Computed values

- D022 titanium trialuminide, dilute limit of Zn doping: r²SCAN (remark: it replaces Al) heat of solution at saturation 0.51 eV, change of volume -1.0 Å³ per solute atom
- Ag3PTe4 (Pmn2_1, no. 31): r²SCAN+rVV10 energy above hull 83 meV/atom, cohesive energy 2.85 eV/atom, density 6.05 g/cm³, formation energy with spin-orbit coupling 0.039 eV/atom